formula & space group & method & result \\
\hline
Al$_2$SeS & R3m & r²SCAN & unit-cell volume (hexagonal axes) 292.3 Å³; number of formula units Z 3; volume per atom 24.36 Å³ \\
W3Mo2 & C2/m & PBEsol & unit-cell volume 155.8 Å³; number of atoms in the cell 10 \\
ZrSnGeSi$_3$N$_8$ & Pm & PW91 & unit-cell volume 179.9 Å³; number of formula units Z 1 \\
α-Mg$_2$V$_2$O$_7$ & P2$_1$/c & r²SCAN & unit-cell volume 514.8 Å³; number of formula units Z 4 \\
La5Ga4 & C2/m & r²SCAN & unit-cell volume (Z = 2) 515.0 Å³; volume per atom 28.61 Å³ \\
LuSc$_3$H$_4$O$_4$Se$_4$ & Cm & MACE-MPA-0+D3(BJ) (machine-learned potential) & unit-cell volume (32 atoms) 457.1 Å³ \\
Ti$_5$Ta & P$\bar{6}$2m & r²SCAN & unit-cell volume 104.9 Å³; number of formula units Z 1 \\
Hf$_6$NiSe$_2$ & P$\bar{6}$2m & PBEsol & unit-cell volume (9 atoms) 164.2 Å³ \\